Simulation summary

According to r²SCAN, SrCo5P3 (space group Cmcm, orthorhombic) has an electrons per atom (filled shells, Co 3d) of 8.0, a band centre from the Fermi level (filled shells, Co 3d) of -2.21 eV, an electrons per atom (filled shells, P 3p) of 3.9 and a band centre from the Fermi level (filled shells, P 3p) of -5.05 eV.
According to r²SCAN, Mg2InCr3S8 (space group R-3m, rhombohedral) has a formation energy of -1.18 eV/atom.
According to r²SCAN with HSE06 band edges, the point defect O_i in tetragonal strontium hafnate (space group I4/mcm, tetragonal) (remark: further charges may be stable; The perfect crystal gains by a distortion that a defect or a carrier set off in another calculation, so it is probably unstable at 0 K, and these numbers are for the undistorted form) has a zero phonon line (electron capture at charge 0) of 3.24 eV and a relaxation energy (electron capture at charge 0) of 3.42 eV.
At the r²SCAN on a learned potential's paths level, Ni migration by the interstitial mechanism in L10 NiPt (space group P4/mmm) (path: the easiest) shows a migration barrier of 0.11 eV.
According to r²SCAN, Ca3Zn2Si2 (space group C2/m, monoclinic) has a nearest neighbours (Zn–Si) of 2.48 Å and a nearest neighbours (Ca–Zn) of 3.00 Å.
At the r²SCAN+D4 level, GeBr2 (space group P-3m1) shows a magnetic moment of 0.00 μB/atom.
At the r²SCAN+rVV10 level, C14H12MnN6O6 (space group P21/c) shows a nearest neighbours (Mn–O) of 2.16 Å.
According to r²SCAN+U, CuScF5 (space group C2/c, monoclinic) has a largest spin moment within a sphere of 0.81 μB, a mean spin splitting in the top 1 eV of filled states of 0.012 eV, a mean spin splitting in the bottom 1 eV of empty states of 0.004 eV and a best other order less best altermagnet of 0.0 meV per magnetic atom.
At the r²SCAN+rVV10 level, the neutral point defect V_S in Rb3Ti3P7S25 (space group P63, hexagonal) (Wyckoff position 2b at (1/3, 2/3, 0.79), in the S-rich limit) shows a formation energy of 0.76 eV.
At the r²SCAN level, ScRhSn (space group P63/mmc, hexagonal) shows a permittivity at 633 nm (ε1) of 1.3 and a permittivity at 633 nm (ε2) of 15.
According to PBEsol+SOC, ScHgZnAl (space group F-43m, cubic) has a volume of 17.7 Å³/atom.
At the r²SCAN level, the neutral point defect V_Ti in Sr2Ti2Sb2OF2 (space group I4/mmm, tetragonal) (in the titanium-rich limit) shows a unrelaxed formation energy of 3.13 eV and a change of net moment of 0.4 μB.
According to r²SCAN, YPd12Sn3 (space group P4/mmm, tetragonal) has a resistivity times mean free path along worst axis of 78.9 ×10⁻¹⁶ Ω m².
At the r²SCAN+rVV10 level, RbTbZnTe3 (space group Cmcm, orthorhombic) shows an electrons per atom (filled shells, Rb 4p) of 6.0, a band centre from the valence band top (filled shells, Rb 4p) of -11.20 eV, an electrons per atom (filled shells, Tb 5d) of 2.0, an electrons per atom (filled shells, Zn 3d) of 10, a band centre from the valence band top (filled shells, Zn 3d) of -6.98 eV and an electrons per atom (filled shells, Te 5s) of 1.8.
According to PET-OMAD-S (machine-learned potential), CdZn4S3Te2 (space group R3m, rhombohedral) (ε_biax = -1.5% in the (11-20) plane) has a lowest optical phonon at the zone centre (negative if imaginary) of 23.06 cm⁻¹.
According to DD-RSH-CAM, the point defect Hf_Ga in cubic gallium arsenide has a transition level above valence band (+1/0) of 1.37 eV and a transition level below conduction band (+1/0) of 0.16 eV.
According to r²SCAN, Ga2TaSbO8 (space group Cmmm, orthorhombic) (at a temperature of 600 K) has a lattice thermal conductivity of 6.6 W/(m K), an isotopically pure lattice thermal conductivity of 6.6 W/(m K), a lattice thermal conductivity in 100 nm grains of 5.2 W/(m K), a lattice thermal diffusivity of 1.9 mm²/s, an isochoric heat capacity of 3.51 MJ/(m³ K) and a heat capacity weighted anharmonic linewidth percent of frequency of 4.2.
At the v2-sregTM level, LaBiS (space group P4/nmm, tetragonal) (ε_biax = -1.6% in the (001) plane) shows a computed band gap of 0.00 eV.
According to PET-OMat-S (machine-learned potential), MnCo2Ge (space group Fm-3m, cubic) (ε_biax = +0.8% in the (001) plane) has an energy relative to the unstrained cell of 1.067 meV/atom and a mean in-plane stress, positive in tension of 1.877 GPa.
According to r²SCAN+rVV10 shifted to the HSE06 gap, C11H10N2O3S (space group P-1, triclinic) has a refractive index at 589 nm (at 34° from b) of 1.70, a refractive index at 589 nm (at 32° from a) of 2.61 and a refractive index at 589 nm (at 38° from c) of 3.00.
According to r²SCAN, ZrMn11B (space group P1) has a mean Bader charge (Zr) of 1.44 e, a mean Bader charge (Mn) of -0.03 e and a mean Bader charge (B) of -1.15 e.
According to GGA-PBEsol, SnSi5 (space group I-4m2) (+2.4% uniaxial strain along [110]) has a lowest optical phonon at the zone centre (negative if imaginary) of 82.10 cm⁻¹, a mean lattice thermal conductivity at 300 K of 37.12 W/(m K), a lattice thermal conductivity across the c axis at 300 K of 43.74 W/(m K) and a mean lattice thermal conductivity at 300 K with a single isotope of each element of 40.11 W/(m K).
At the r²SCAN level, KAm2F8 (space group C2/m, monoclinic) shows a plasma frequency of 0.31 eV, a rms Fermi velocity of 0.25 ×10⁵ m/s, a resistivity times mean free path of 135 ×10⁻¹⁶ Ω m², a lowest plasma frequency of 0.21 eV, a highest plasma frequency of 0.42 eV and a resistivity times mean free path along best axis of 83.9 ×10⁻¹⁶ Ω m².
According to ensemble Monte Carlo (on r²SCAN's valleys corrected by HSE06, with an input set by hand), AgZn2GaSe4 (space group I-42m, tetragonal) (bands: hse06, direction: fastest, kelvin: 300, field: 100, length: 50, height: 0.9) (remark: with an input chosen by hand) has a maximum drift velocity of electrons of 1.75 10⁷ cm/s, a field at which electrons reach 90% of their maximum velocity of 17 kV/cm, a field at the electrons' peak velocity of 22 kV/cm, a fall of the electrons' velocity between the field of its maximum and twice that field of 39 %, a drift velocity of electrons at 100 kV/cm of 0.59 10⁷ cm/s and a mean energy of electrons at 100 kV/cm of 0.829 eV.